{"formula": "monoclinic Cu₂Al₂TeS₃", "sg": "C2, No. 5", "case": "F-for-S substitution, crystallographic site 4c, frac. coords. [0.25, 0.28, 0.74]", "xc": "r²SCAN with HSE06 band edges", "ZPL for capture of a valence-band hole (initial charge state -1) [eV]": 1.72, "d_FC (hole capture, initial charge state -1) [eV]": 0.33, "⟨ħω⟩ (h⁺ capture, initial q = -1) [meV]": 27, "Huang–Rhys factor (lower bound) for hole capture in the -1 charge state": 12.1, "classical barrier ΔE_b for non-radiative hole capture in the -1 charge state [eV]": 1.50, "photoluminescence peak energy for radiative recombination of a valence-band hole with the defect in charge state -1 [eV]": 1.40}
{"formula": "tetragonal scheelite bismuth orthovanadate", "case": "N-for-O substitution", "xc": "r²SCAN with HSE06 band edges", "ZPL position for electron capture by a center of charge 0 [eV]": 2.20, "E_rel (e⁻ capture at q = 0) [eV]": 0.95, "mean phonon energy ħω for electron capture at q = 0 [meV]": 61, "lower limit of the Huang-Rhys parameter for electron capture at q = 0": 15.5, "classical ΔE_b for nonradiative electron capture at charge 0 [eV]": 0.41, "emission peak energy for radiative electron capture in charge state 0 [eV]": 1.25}
{"formula": "dolomite-type MgSn(BO₃)₂", "case": "B-site vacancy", "xc": "r²SCAN with HSE06 band edges", "ZPL position for electron capture by a center of charge 0 [eV]": 2.97, "classical ΔE_b for nonradiative electron capture at charge 0 [eV]": 0.00}
{"formula": "AgBiP2Se6", "sg": "R-3", "case": "I on Se's site, site 18f at 0.0 0.37 0.63", "xc": "r²SCAN+rVV10 with HSE06 band edges", "remark": "further charges may be stable", "ZPL for capture of a valence-band hole (initial charge state -1) [eV]": 1.06, "d_FC (hole capture, initial charge state -1) [eV]": 0.46, "⟨ħω⟩ (h⁺ capture, initial q = -1) [meV]": 14, "Huang–Rhys factor (lower bound) for hole capture in the -1 charge state": 32.4, "classical barrier ΔE_b for non-radiative hole capture in the -1 charge state [eV]": 0.20, "photoluminescence peak energy for radiative recombination of a valence-band hole with the defect in charge state -1 [eV]": 0.60}
{"formula": "orthorhombic CsYCdSe₃", "sg": "Cmcm, No. 63", "case": "Co-for-Y substitution", "xc": "r²SCAN+rVV10 with HSE06 band edges", "ZPL position for electron capture by a center of charge 0 [eV]": 2.13, "E_rel (e⁻ capture at q = 0) [eV]": 0.62, "mean phonon energy ħω for electron capture at q = 0 [meV]": 18, "lower limit of the Huang-Rhys parameter for electron capture at q = 0": 34.2, "classical ΔE_b for nonradiative electron capture at charge 0 [eV]": 0.92, "emission peak energy for radiative electron capture in charge state 0 [eV]": 1.51}
{"formula": "Na3AsS3", "sg": "P213", "case": "interstitial Na", "xc": "r²SCAN with HSE06 band edges", "remark": "further charges may be stable", "ZPL for capture of a valence-band hole (initial charge state 0) [eV]": 2.18, "d_FC (hole capture, initial charge state 0) [eV]": 1.57, "⟨ħω⟩ (h⁺ capture, initial q = 0) [meV]": 13, "Huang–Rhys factor (lower bound) for hole capture in the 0 charge state": 125.2, "classical barrier ΔE_b for non-radiative hole capture in the 0 charge state [eV]": 0.06}
{"formula": "rutile magnesium difluoride", "case": "Cl-for-F substitution", "xc": "r²SCAN with HSE06 band edges", "ZPL position for electron capture by a center of charge +1 [eV]": 7.85}
{"formula": "tetragonal lithium calcium germanate (Li₂CaGeO₄)", "sg": "I4̄2m, No. 121", "case": "Sb-for-Ge substitution", "xc": "r²SCAN with HSE06 band edges", "ZPL for capture of a valence-band hole (initial charge state -1) [eV]": 3.97, "d_FC (hole capture, initial charge state -1) [eV]": 1.91, "⟨ħω⟩ (h⁺ capture, initial q = -1) [meV]": 42, "Huang–Rhys factor (lower bound) for hole capture in the -1 charge state": 45.9, "classical barrier ΔE_b for non-radiative hole capture in the -1 charge state [eV]": 0.56, "photoluminescence peak energy for radiative recombination of a valence-band hole with the defect in charge state -1 [eV]": 2.06}
{"formula": "MgGa2SnAs4", "sg": "I-42m", "case": "Mg vacancy", "xc": "r²SCAN+rVV10 with HSE06 band edges", "ZPL for capture of a valence-band hole (initial charge state +1) [eV]": 0.63, "d_FC (hole capture, initial charge state +1) [eV]": 0.42, "⟨ħω⟩ (h⁺ capture, initial q = +1) [meV]": 14, "Huang–Rhys factor (lower bound) for hole capture in the +1 charge state": 29.8, "classical barrier ΔE_b for non-radiative hole capture in the +1 charge state [eV]": 0.03}
{"formula": "triclinic In₃AsSe₆", "sg": "P1̄, No. 2", "case": "Sn-for-As substitution", "xc": "r²SCAN+rVV10 with HSE06 band edges", "ZPL for capture of a valence-band hole (initial charge state -1) [eV]": 0.78, "d_FC (hole capture, initial charge state -1) [eV]": 0.31, "⟨ħω⟩ (h⁺ capture, initial q = -1) [meV]": 14, "Huang–Rhys factor (lower bound) for hole capture in the -1 charge state": 22.6, "classical barrier ΔE_b for non-radiative hole capture in the -1 charge state [eV]": 0.18, "photoluminescence peak energy for radiative recombination of a valence-band hole with the defect in charge state -1 [eV]": 0.47}
{"formula": "monoclinic BiSnBS₄", "sg": "P2₁, No. 4", "case": "S-site vacancy, at (0.1, 0.48, 0.92), Wyckoff 2a", "xc": "r²SCAN+rVV10 with HSE06 band edges", "remark": "further charges may be stable", "ZPL position for electron capture by a center of charge +1 [eV]": 1.24, "E_rel (e⁻ capture at q = +1) [eV]": 0.57, "mean phonon energy ħω for electron capture at q = +1 [meV]": 17, "lower limit of the Huang-Rhys parameter for electron capture at q = +1": 32.7, "classical ΔE_b for nonradiative electron capture at charge +1 [eV]": 0.20, "emission peak energy for radiative electron capture in charge state +1 [eV]": 0.67}
{"formula": "rhombohedral barium titanium oxide", "case": "Ni interstitial", "xc": "r²SCAN with HSE06 band edges", "remark": "further charges may be stable", "ZPL for capture of a valence-band hole (initial charge state +1) [eV]": 2.82, "d_FC (hole capture, initial charge state +1) [eV]": 1.29, "⟨ħω⟩ (h⁺ capture, initial q = +1) [meV]": 60, "Huang–Rhys factor (lower bound) for hole capture in the +1 charge state": 21.6, "classical barrier ΔE_b for non-radiative hole capture in the +1 charge state [eV]": 0.45, "photoluminescence peak energy for radiative recombination of a valence-band hole with the defect in charge state +1 [eV]": 1.53}
{"formula": "orthorhombic Ba₃SrO₄", "sg": "Cmmm, No. 65", "case": "O-site vacancy, atomic position 4i: 0, 0.26, 0", "xc": "r²SCAN with HSE06 band edges", "remark": "further charges may be stable", "ZPL for capture of a valence-band hole (initial charge state +1) [eV]": 2.40, "d_FC (hole capture, initial charge state +1) [eV]": 0.65, "⟨ħω⟩ (h⁺ capture, initial q = +1) [meV]": 36, "Huang–Rhys factor (lower bound) for hole capture in the +1 charge state": 17.9, "classical barrier ΔE_b for non-radiative hole capture in the +1 charge state [eV]": 1.18, "photoluminescence peak energy for radiative recombination of a valence-band hole with the defect in charge state +1 [eV]": 1.75}
{"formula": "tetragonal Cd₂SnSiAs₄", "sg": "I4̄, No. 82", "case": "Co-for-Sn substitution", "xc": "r²SCAN+rVV10 with HSE06 band edges", "ZPL position for electron capture by a center of charge 0 [eV]": 0.56, "E_rel (e⁻ capture at q = 0) [eV]": 0.10, "emission peak energy for radiative electron capture in charge state 0 [eV]": 0.46, "FWHM at 300 K of the luminescence from electron capture by a centre of charge 0 [eV]": 0.17}
{"formula": "Li2MgBr4", "sg": "Cmmm", "case": "Se on Br's site, site 4j at 0 0.26 0.5", "xc": "r²SCAN with HSE06 band edges", "ZPL position for electron capture by a center of charge 0 [eV]": 3.83, "E_rel (e⁻ capture at q = 0) [eV]": 1.21, "mean phonon energy ħω for electron capture at q = 0 [meV]": 30, "lower limit of the Huang-Rhys parameter for electron capture at q = 0": 40.7, "classical ΔE_b for nonradiative electron capture at charge 0 [eV]": 1.43, "emission peak energy for radiative electron capture in charge state 0 [eV]": 2.62}
{"formula": "BaMg(CO3)2", "sg": "R-3c", "case": "K on Ba's site", "xc": "r²SCAN with HSE06 band edges", "remark": "further charges may be stable", "ZPL position for electron capture by a center of charge 0 [eV]": 4.79, "E_rel (e⁻ capture at q = 0) [eV]": 1.24, "mean phonon energy ħω for electron capture at q = 0 [meV]": 74, "classical ΔE_b for nonradiative electron capture at charge 0 [eV]": 2.54, "emission peak energy for radiative electron capture in charge state 0 [eV]": 3.55, "FWHM at 300 K of the luminescence from electron capture by a centre of charge 0 [eV]": 0.76}
{"formula": "triclinic Bi₂S₆O₂₁", "sg": "P1̄, No. 2", "case": "Sn-for-Bi substitution, atomic position 2i: 0.33, 0.41, 0.72", "xc": "r²SCAN with HSE06 band edges", "ZPL position for electron capture by a center of charge 0 [eV]": 3.64, "E_rel (e⁻ capture at q = 0) [eV]": 1.49, "mean phonon energy ħω for electron capture at q = 0 [meV]": 71, "lower limit of the Huang-Rhys parameter for electron capture at q = 0": 21.0, "classical ΔE_b for nonradiative electron capture at charge 0 [eV]": 0.77, "emission peak energy for radiative electron capture in charge state 0 [eV]": 2.15}
{"formula": "tetragonal Mg₂Zn₃SeS₄", "sg": "I4̄m2, No. 119", "case": "Co-for-Mg substitution", "xc": "r²SCAN with HSE06 band edges", "remark": "further charges may be stable", "ZPL for capture of a valence-band hole (initial charge state -1) [eV]": 3.04, "d_FC (hole capture, initial charge state -1) [eV]": 0.29, "⟨ħω⟩ (h⁺ capture, initial q = -1) [meV]": 33, "Huang–Rhys factor (lower bound) for hole capture in the -1 charge state": 8.8, "classical barrier ΔE_b for non-radiative hole capture in the -1 charge state [eV]": 6.48, "photoluminescence peak energy for radiative recombination of a valence-band hole with the defect in charge state -1 [eV]": 2.74}
{"formula": "hexagonal molybdenum(IV) telluride (MoTe₂)", "sg": "P6̄m2, No. 187", "case": "Nb-for-Mo substitution, 2h position, fractional coordinates 1/3, 2/3, 0.32", "xc": "r²SCAN+rVV10 with HSE06 band edges", "ZPL position for electron capture by a center of charge 0 [eV]": 0.96, "E_rel (e⁻ capture at q = 0) [eV]": 0.03, "emission peak energy for radiative electron capture in charge state 0 [eV]": 0.93, "FWHM at 300 K of the luminescence from electron capture by a centre of charge 0 [eV]": 0.09}
{"formula": "tetragonal BaCuSeF", "sg": "P4/nmm, No. 129", "case": "Mg-for-Cu substitution", "xc": "r²SCAN with HSE06 band edges", "ZPL for capture of a valence-band hole (initial charge state -1) [eV]": 2.20, "d_FC (hole capture, initial charge state -1) [eV]": 0.69, "⟨ħω⟩ (h⁺ capture, initial q = -1) [meV]": 19, "Huang–Rhys factor (lower bound) for hole capture in the -1 charge state": 36.4, "classical barrier ΔE_b for non-radiative hole capture in the -1 charge state [eV]": 0.83, "photoluminescence peak energy for radiative recombination of a valence-band hole with the defect in charge state -1 [eV]": 1.51}
{"formula": "monoclinic Sr₂MgTeO₆", "sg": "C2/m, No. 12", "case": "Sr antisite on the Mg site", "xc": "r²SCAN with HSE06 band edges", "ZPL position for electron capture by a center of charge +1 [eV]": 3.84, "E_rel (e⁻ capture at q = +1) [eV]": 1.55, "mean phonon energy ħω for electron capture at q = +1 [meV]": 58, "lower limit of the Huang-Rhys parameter for electron capture at q = +1": 26.8, "classical ΔE_b for nonradiative electron capture at charge +1 [eV]": 0.85, "emission peak energy for radiative electron capture in charge state +1 [eV]": 2.29}
{"formula": "hexagonal BaZn(BO₃)F", "sg": "P6̄, No. 174", "case": "N-for-O substitution", "xc": "r²SCAN with HSE06 band edges", "ZPL for capture of a valence-band hole (initial charge state -1) [eV]": 2.77, "d_FC (hole capture, initial charge state -1) [eV]": 1.17, "⟨ħω⟩ (h⁺ capture, initial q = -1) [meV]": 67, "Huang–Rhys factor (lower bound) for hole capture in the -1 charge state": 17.4, "classical barrier ΔE_b for non-radiative hole capture in the -1 charge state [eV]": 0.55, "photoluminescence peak energy for radiative recombination of a valence-band hole with the defect in charge state -1 [eV]": 1.60}
{"formula": "tetragonal barium tungsten oxide", "case": "N-for-O substitution", "xc": "r²SCAN with HSE06 band edges", "ZPL position for electron capture by a center of charge 0 [eV]": 3.62, "E_rel (e⁻ capture at q = 0) [eV]": 0.92, "mean phonon energy ħω for electron capture at q = 0 [meV]": 70, "lower limit of the Huang-Rhys parameter for electron capture at q = 0": 13.2, "emission peak energy for radiative electron capture in charge state 0 [eV]": 2.70}
{"formula": "orthorhombic CuMgVO₄", "sg": "Cmcm, No. 63", "case": "Cu-site vacancy", "xc": "r²SCAN with HSE06 band edges", "remark": "further charges may be stable", "ZPL position for electron capture by a center of charge 0 [eV]": 2.10, "E_rel (e⁻ capture at q = 0) [eV]": 0.31, "mean phonon energy ħω for electron capture at q = 0 [meV]": 68, "lower limit of the Huang-Rhys parameter for electron capture at q = 0": 4.5, "classical ΔE_b for nonradiative electron capture at charge 0 [eV]": 2.64, "emission peak energy for radiative electron capture in charge state 0 [eV]": 1.80}
{"formula": "cubic hafnium vanadate (HfV₂O₇)", "sg": "Pa3̄, No. 205", "case": "Mo-for-vanadium substitution", "xc": "r²SCAN with HSE06 band edges", "remark": "further charges may be stable", "ZPL for capture of a valence-band hole (initial charge state 0) [eV]": 3.41, "d_FC (hole capture, initial charge state 0) [eV]": 0.88, "⟨ħω⟩ (h⁺ capture, initial q = 0) [meV]": 102, "Huang–Rhys factor (lower bound) for hole capture in the 0 charge state": 8.7, "classical barrier ΔE_b for non-radiative hole capture in the 0 charge state [eV]": 1.81, "photoluminescence peak energy for radiative recombination of a valence-band hole with the defect in charge state 0 [eV]": 2.53}
{"formula": "trigonal SrAs₂O₆", "sg": "P3̄1m, No. 162", "case": "W-for-As substitution", "xc": "r²SCAN with HSE06 band edges", "remark": "further charges may be stable", "ZPL for capture of a valence-band hole (initial charge state 0) [eV]": 3.62, "d_FC (hole capture, initial charge state 0) [eV]": 0.97, "⟨ħω⟩ (h⁺ capture, initial q = 0) [meV]": 80, "Huang–Rhys factor (lower bound) for hole capture in the 0 charge state": 12.1, "photoluminescence peak energy for radiative recombination of a valence-band hole with the defect in charge state 0 [eV]": 2.65}
{"formula": "MgCdZn2Se4", "sg": "I-42m", "case": "Li on Zn's site", "xc": "r²SCAN+rVV10 with HSE06 band edges", "remark": "further charges may be stable", "ZPL position for electron capture by a center of charge 0 [eV]": 2.07}
{"formula": "orthorhombic discandium trisulfide (Sc₂S₃)", "sg": "Fddd, No. 70", "case": "Mn-for-Sc substitution, Wyckoff site 16g, x = 0.12, y = 0.12, z = 0.04", "xc": "r²SCAN with HSE06 band edges", "ZPL for capture of a valence-band hole (initial charge state -1) [eV]": 1.18, "d_FC (hole capture, initial charge state -1) [eV]": 0.50, "⟨ħω⟩ (h⁺ capture, initial q = -1) [meV]": 32, "Huang–Rhys factor (lower bound) for hole capture in the -1 charge state": 15.5, "classical barrier ΔE_b for non-radiative hole capture in the -1 charge state [eV]": 0.24, "photoluminescence peak energy for radiative recombination of a valence-band hole with the defect in charge state -1 [eV]": 0.69}
{"formula": "monoclinic lithium boronitride (Li₃BN₂)", "sg": "P2₁/c, No. 14", "case": "B-site vacancy", "xc": "r²SCAN with HSE06 band edges", "remark": "further charges may be stable", "ZPL for capture of a valence-band hole (initial charge state 0) [eV]": 2.63, "d_FC (hole capture, initial charge state 0) [eV]": 1.03, "⟨ħω⟩ (h⁺ capture, initial q = 0) [meV]": 87, "Huang–Rhys factor (lower bound) for hole capture in the 0 charge state": 11.8, "photoluminescence peak energy for radiative recombination of a valence-band hole with the defect in charge state 0 [eV]": 1.60}
{"formula": "monoclinic strontium gallate (SrGa₂O₄)", "sg": "P2₁/c, No. 14", "case": "Ga self-interstitial", "xc": "r²SCAN with HSE06 band edges", "remark": "further charges may be stable", "ZPL for capture of a valence-band hole (initial charge state +1) [eV]": 2.53, "d_FC (hole capture, initial charge state +1) [eV]": 1.43, "⟨ħω⟩ (h⁺ capture, initial q = +1) [meV]": 43, "Huang–Rhys factor (lower bound) for hole capture in the +1 charge state": 33.1, "classical barrier ΔE_b for non-radiative hole capture in the +1 charge state [eV]": 0.21, "photoluminescence peak energy for radiative recombination of a valence-band hole with the defect in charge state +1 [eV]": 1.10}
{"formula": "tetragonal BaMgAsF", "sg": "P4/nmm, No. 129", "case": "C-for-As substitution", "xc": "r²SCAN with HSE06 band edges", "ZPL for capture of a valence-band hole (initial charge state -1) [eV]": 1.19, "d_FC (hole capture, initial charge state -1) [eV]": 0.41, "⟨ħω⟩ (h⁺ capture, initial q = -1) [meV]": 37, "Huang–Rhys factor (lower bound) for hole capture in the -1 charge state": 11.0, "classical barrier ΔE_b for non-radiative hole capture in the -1 charge state [eV]": 0.37, "photoluminescence peak energy for radiative recombination of a valence-band hole with the defect in charge state -1 [eV]": 0.78}
{"formula": "tetragonal Nb₂NiRuSn₂", "sg": "I4̄2d, No. 122", "case": "Sn-site vacancy", "xc": "r²SCAN with HSE06 band edges", "remark": "further charges may be stable", "ZPL position for electron capture by a center of charge +2 [eV]": 0.30, "E_rel (e⁻ capture at q = +2) [eV]": 0.08, "emission peak energy for radiative electron capture in charge state +2 [eV]": 0.23, "FWHM at 300 K of the luminescence from electron capture by a centre of charge +2 [eV]": 0.15}